DFT results

r2SCAN+U+rVV10 shifted to the HSE06 gap run on InSn2VCl8 in P-1 finished: refractive index in the long-wavelength limit = 2.08, high-frequency dielectric constant ε∞ = 4.32, 589 nm refractive index = 2.19, Δn (long-wavelength limit) = 0.123, 589 nm birefringence = 0.189, direct-transition absorption onset at α = 1 × 10⁴ cm⁻¹ = 2.29 eV
DFT-PBEsol run on low quartz (silica), under biaxial strain of -2% in the (0001) plane finished: softest optical mode frequency at q = 0 (negative if unstable) = 128.8 cm⁻¹, lattice thermal conductivity (κxx + κyy + κzz)/3 at 300 K = 7.107 W m⁻¹ K⁻¹, lattice thermal conductivity perpendicular to the c axis at 300 K = 5.209 W m⁻¹ K⁻¹, κph ∥ c at 300 K = 10.90 W m⁻¹ K⁻¹, κl,avg (300 K, no isotope scattering) = 7.123 W m⁻¹ K⁻¹; vs measured: unstrained SiO2 (quartz, P3121): thermal conductivity 7.6 W/(m K) (293 K), thermal conductivity 6.19 W/(m K) (in the basal plane, 323 K), thermal conductivity 13 W/(m K) (single crystal, along c, approximate value)